* Rb₃HSe₂O₈ (TRHSe) [C2/c, monoclinic]: r2SCAN meta-GGA Rb 4p electron count per atom (filled states) 6.0, occupied Rb 4p band center relative to the valence band maximum -7.94 eV, H 1s electron count per atom (filled states) 0.4, occupied H 1s band center relative to the valence band maximum -6.87 eV, Se 4p electron count per atom (filled states) 1.4, occupied Se 4p band center relative to the valence band maximum -4.77 eV
* FrNi(SeO₄)₂ [P1̄, triclinic]: r²SCAN+U energy separation to the next valence band of the same spin 0.14 eV
* Au₂S (digold sulfide) [Cmcm, orthorhombic]: r2SCAN meta-GGA electron density-of-states effective mass 0.45 m0, conduction band effective density of states N_c at 300 K 7.6e+18 cm^-3, gap to the next-higher conduction band 0.62 eV, m_h 0.74 m0, hole DOS mass m_dh 2.1 m0, N_v at 300 K 7.6e+19 cm^-3
* NaScTe₂ [R3̄m, rhombohedral]: r²SCAN+rVV10 modulus of elasticity in shear 24 GPa, Young's modulus E 59 GPa
* TlMnNpS₄ [P2₁/m, monoclinic]: r2SCAN meta-GGA Mn atomic magnetic moment μ(Mn) 3.25 μ_B, Np atomic magnetic moment μ(Np) 3.29 μ_B
* MnGaSi [Pnma]: r²SCAN+rVV10 (remark: doubtful) CBM effective mass 0.93 m0
* Ce₂FeO₂S₂ [C2/m, monoclinic]: r2SCAN meta-GGA EFG tensor eigenvalue V_zz for S 1.40 ×10²¹ V/m², EFG asymmetry parameter η at the S site 0.63, modulus of the sulfur nuclear quadrupole coupling e²Qq/h 2.36 MHz, highest nuclear quadrupole resonance frequency of sulfur 1.25 MHz
* RbAlAs₂O₇ [P1̄, triclinic]: HSE06 hybrid DFT high-frequency dielectric constant ε_∞ 2.72, index of refraction (n) 1.65, birefringence 0.043, sub-bandgap reflectance 0.060, electronic dipole polarizability 13.3 Å³ per formula unit
* In2Ta3Se6 [P-6m2]: r²SCAN+rVV10 ratio of absorption cross-section to particle volume for a small sphere suspended in water at wavelengths of 400 to 700 nm 9.7 μm²/μm³, ratio of absorption cross-section to particle volume for a small sphere suspended in water at wavelengths of 700 to 1350 nm 6.2 μm²/μm³
* Li₂Ni₂Ga₂Si [R3̄m, rhombohedral], (011̄5) face, non-spin-polarized: DFT (PBEsol) workfunction 3.08 eV
* CuN₄H₁₂I₄ [C2/m, monoclinic]: r²SCAN+U+rVV10 J_s 0.037 T
* amorphous Mo51W49: r2SCAN meta-GGA (remark: a learned potential made the glass; some cells are partly ordered; not converged) Seebeck coefficient S at 300 K 2.3 μV K⁻¹
* cubic InP(110)/monoclinic HfS₃(001): r²SCAN+rVV10 work of separation (WoS) 0.24 J/m^2, minimum atom–atom distance between film and substrate 3.26 Å, interface dipole (ID) 0.18 eV
* a-Ti₅₅Ta₃₀Cu₁₅ (at.%): r2SCAN meta-GGA (remark: a learned potential made the glass; some cells are partly ordered) constant-volume specific heat (harmonic approximation, 500 K) 0.271 J g⁻¹ K⁻¹, constant-volume specific heat (harmonic approximation, 600 K) 0.273 J g⁻¹ K⁻¹
* VF₄ (vanadium(IV) fluoride) [C2/m, monoclinic]: r²SCAN+U+rVV10 E_hull 52 meV per atom, mass density 3.45 g/cm3 [expt.: VF4 (P21/m): density 3.15 g/cm³]
* MgFe2SnO6 [R3]: r²SCAN+U average Bader volume of Mg 4.7 Å3, average Bader volume of Fe 7.8 Å3, average Bader volume of Sn 10.0 Å3, average Bader volume of O 12.8 Å3